Simulation summary

Ir<sub>3</sub>La<sub>2</sub>MgSb<sub>4</sub> in P-4m2, No. 115, 193Ir Mössbauer spectroscopy; DFT (r2SCAN); mean IS (vs. metallic Ir) -0.48 mm/s
Ca<sub>2</sub>Ge<sub>4</sub>Ir<sub>3</sub>Ni in P-4m2, No. 115, 193Ir Mössbauer spectroscopy; DFT (r2SCAN); mean IS (vs. metallic Ir) 0.68 mm/s
YSc2Ir9 in R-3m, 193Ir Mössbauer spectrum; DFT (r2SCAN); mean IS (vs. metallic Ir) 0.93 mm/s
Ti2Ir2GaAl in P-6m2, 193Ir Mössbauer spectrum; DFT (r2SCAN); mean IS (vs. metallic Ir) 0.78 mm/s
EuGa<sub>8</sub>Ir<sub>2</sub> in Pbam, No. 55, 193Ir Mössbauer spectroscopy; DFT (r2SCAN); mean IS (vs. metallic Ir) -0.29 mm/s